Crystal; Symmetry; Theory; Result
MgZnCd2Te4; Pm; LDA+U; calculated band-gap energy 1.1 eV
LaCeY2N4; P2/m; r2SCAN; ρλ figure of merit along the worst transport axis 51.0 ×10⁻¹⁶ Ω m²
Sb(SO4)2; P-3m1; r²SCAN+rVV10; "nearest-neighbour S–O distance 1.42 Å; nearest-neighbour Sb–O distance 2.08 Å"
Ta3NbN4O4; Cm; r2SCAN; "average ε∞ 7.073; directionally averaged long-wavelength refractive index 2.660"